Ga5IrY (P4/mmm)
functional: r2SCAN meta-GGA
⟨V_Bader⟩(Y): 14.9 Å3
⟨V_Bader⟩(Ir): 22.7 Å3
⟨V_Bader⟩(Ga): 17.8 Å3

C6H6CdINO3 (P-1)
functional: r²SCAN+rVV10
⟨V_Bader⟩(N): 13.8 Å3
⟨V_Bader⟩(H): 4.9 Å3
⟨V_Bader⟩(Cd): 16.8 Å3
⟨V_Bader⟩(C): 9.6 Å3
⟨V_Bader⟩(O): 18.0 Å3
⟨V_Bader⟩(I): 48.5 Å3

RuWV2 (Fm-3m)
functional: r2SCAN meta-GGA
⟨V_Bader⟩(V): 9.6 Å3
⟨V_Bader⟩(W): 18.1 Å3
⟨V_Bader⟩(Ru): 18.1 Å3

Ta4GaTe6Se2 (Imm2)
functional: r²SCAN+rVV10
⟨V_Bader⟩(Ga): 17.7 Å3
⟨V_Bader⟩(Ta): 15.7 Å3
⟨V_Bader⟩(Te): 33.0 Å3
⟨V_Bader⟩(Se): 27.9 Å3

C20H16Cl6N4O4 (P-1)
functional: r²SCAN+rVV10
⟨V_Bader⟩(C): 9.0 Å3
⟨V_Bader⟩(H): 5.3 Å3
⟨V_Bader⟩(O): 16.5 Å3
⟨V_Bader⟩(N): 13.6 Å3
⟨V_Bader⟩(Cl): 30.7 Å3

Cu4Tb3Si4 (Immm)
functional: r2SCAN meta-GGA
⟨V_Bader⟩(Tb): 16.2 Å3
⟨V_Bader⟩(Cu): 14.3 Å3
⟨V_Bader⟩(Si): 19.7 Å3

Al2Sc2Y (Cmcm)
functional: r2SCAN meta-GGA
⟨V_Bader⟩(Y): 18.1 Å3
⟨V_Bader⟩(Sc): 15.3 Å3
⟨V_Bader⟩(Al): 29.6 Å3

Co2CeGe2 (I4/mmm)
functional: r2SCAN meta-GGA
⟨V_Bader⟩(Ce): 19.7 Å3
⟨V_Bader⟩(Co): 13.7 Å3
⟨V_Bader⟩(Ge): 17.8 Å3

MnCoPt2 (P4/mmm)
functional: r2SCAN meta-GGA
⟨V_Bader⟩(Mn): 9.7 Å3
⟨V_Bader⟩(Co): 10.6 Å3
⟨V_Bader⟩(Pt): 18.1 Å3

Sn4In3Ba2 (Cmce)
functional: r2SCAN meta-GGA
⟨V_Bader⟩(Ba): 28.8 Å3
⟨V_Bader⟩(In): 27.0 Å3
⟨V_Bader⟩(Sn): 34.2 Å3

Eu2Ge (Pnma)
functional: r2SCAN meta-GGA
⟨V_Bader⟩(Eu): 24.2 Å3
⟨V_Bader⟩(Ge): 41.0 Å3

ordered Ba0.2Sr0.4Ca0.4F2 (I4/mmm)
functional: r2SCAN meta-GGA
⟨V_Bader⟩(Ba): 23.1 Å3
⟨V_Bader⟩(Sr): 16.1 Å3
⟨V_Bader⟩(Ca): 12.0 Å3
⟨V_Bader⟩(F): 15.4 Å3

HgLi2Rb3F8 (P-3m1)
functional: r2SCAN meta-GGA
⟨V_Bader⟩(Rb): 26.0 Å3
⟨V_Bader⟩(Li): 2.9 Å3
⟨V_Bader⟩(Hg): 15.6 Å3
⟨V_Bader⟩(F): 17.3 Å3

Pd3NiTi2ZrAs4 (Pm)
functional: r2SCAN meta-GGA
⟨V_Bader⟩(Zr): 13.4 Å3
⟨V_Bader⟩(Ti): 10.7 Å3
⟨V_Bader⟩(Ni): 12.7 Å3
⟨V_Bader⟩(Pd): 17.8 Å3
⟨V_Bader⟩(As): 20.5 Å3

IrTiGe (P-62c)
functional: r2SCAN meta-GGA
⟨V_Bader⟩(Ti): 9.8 Å3
⟨V_Bader⟩(Ir): 21.5 Å3
⟨V_Bader⟩(Ge): 15.1 Å3

Cu4Bi2S5 (R-3m)
functional: r2SCAN meta-GGA
⟨V_Bader⟩(Bi): 24.1 Å3
⟨V_Bader⟩(Cu): 13.0 Å3
⟨V_Bader⟩(S): 22.3 Å3

In2RuLa (Cmcm)
functional: r2SCAN meta-GGA
⟨V_Bader⟩(La): 23.1 Å3
⟨V_Bader⟩(Ru): 23.0 Å3
⟨V_Bader⟩(In): 23.4 Å3

PtRhBa2N (P4/mmm)
functional: r²SCAN+rVV10
⟨V_Bader⟩(Ba): 24.7 Å3
⟨V_Bader⟩(Rh): 23.2 Å3
⟨V_Bader⟩(Pt): 34.2 Å3
⟨V_Bader⟩(N): 12.4 Å3

Mg17LaCa (R3m)
functional: r2SCAN meta-GGA
⟨V_Bader⟩(Ca): 18.4 Å3
⟨V_Bader⟩(La): 30.8 Å3
⟨V_Bader⟩(Mg): 17.8 Å3

Li4PtSiO6 (C2)
functional: r2SCAN meta-GGA
⟨V_Bader⟩(Li): 2.9 Å3
⟨V_Bader⟩(Pt): 12.4 Å3
⟨V_Bader⟩(Si): 2.6 Å3
⟨V_Bader⟩(O): 12.4 Å3

ordered In0.8Ga0.2Sn (Cmmm)
functional: r2SCAN meta-GGA
⟨V_Bader⟩(In): 25.3 Å3
⟨V_Bader⟩(Ga): 20.1 Å3
⟨V_Bader⟩(Sn): 27.8 Å3

NH3BH3 (Cmc21)
functional: r²SCAN+rVV10
⟨V_Bader⟩(N): 14.3 Å3
⟨V_Bader⟩(H): 7.0 Å3
⟨V_Bader⟩(B): 3.0 Å3

Sr2CdZnO2Se2 (P3m1)
functional: r2SCAN meta-GGA
⟨V_Bader⟩(Sr): 18.8 Å3
⟨V_Bader⟩(Cd): 20.4 Å3
⟨V_Bader⟩(Zn): 14.0 Å3
⟨V_Bader⟩(O): 18.7 Å3
⟨V_Bader⟩(Se): 32.8 Å3

Sn2CuSc6 (P-62m)
functional: r2SCAN meta-GGA
⟨V_Bader⟩(Sc): 14.5 Å3
⟨V_Bader⟩(Cu): 34.4 Å3
⟨V_Bader⟩(Sn): 40.4 Å3

ZnMnN (R3m)
functional: r2SCAN meta-GGA
⟨V_Bader⟩(Zn): 14.7 Å3
⟨V_Bader⟩(Mn): 9.7 Å3
⟨V_Bader⟩(N): 11.0 Å3

GaAuSr (P-6m2)
functional: r2SCAN meta-GGA
⟨V_Bader⟩(Sr): 19.3 Å3
⟨V_Bader⟩(Au): 32.1 Å3
⟨V_Bader⟩(Ga): 23.9 Å3

Sn3ZnBa (I4mm)
functional: r2SCAN meta-GGA
⟨V_Bader⟩(Ba): 28.9 Å3
⟨V_Bader⟩(Zn): 20.0 Å3
⟨V_Bader⟩(Sn): 31.5 Å3

Sn3Li4Se8 (R-3m)
functional: r2SCAN meta-GGA
⟨V_Bader⟩(Li): 4.0 Å3
⟨V_Bader⟩(Sn): 16.6 Å3
⟨V_Bader⟩(Se): 36.0 Å3

ThBiNSe2 (P4/nmm)
functional: r²SCAN+rVV10
⟨V_Bader⟩(Bi): 24.5 Å3
⟨V_Bader⟩(Th): 20.5 Å3
⟨V_Bader⟩(N): 13.3 Å3
⟨V_Bader⟩(Se): 32.8 Å3

LiIrB (Fddd)
functional: r2SCAN meta-GGA
⟨V_Bader⟩(Li): 3.5 Å3
⟨V_Bader⟩(Ir): 23.8 Å3
⟨V_Bader⟩(B): 9.4 Å3

NH4CoBr3 (P-1)
functional: r²SCAN+U+rVV10
⟨V_Bader⟩(N): 16.1 Å3
⟨V_Bader⟩(H): 3.2 Å3
⟨V_Bader⟩(Co): 11.3 Å3
⟨V_Bader⟩(Br): 34.9 Å3

MoRe2Te4 (P1)
functional: r²SCAN+rVV10
⟨V_Bader⟩(Mo): 14.4 Å3
⟨V_Bader⟩(Re): 16.4 Å3
⟨V_Bader⟩(Te): 32.3 Å3